Calculated properties

C12H8FeN2 (P2_1/m), Mössbauer hyperfine parameters of 57Fe; r²SCAN+rVV10; isomer shift at Fe nuclei relative to bcc Fe 0.40 mm/s; iron quadrupole splitting Δ 1.72 mm/s; electric field gradient (EFG) V_zz at iron nuclei 10.3 ×10²¹ V/m²; η_Q(Fe) 0.09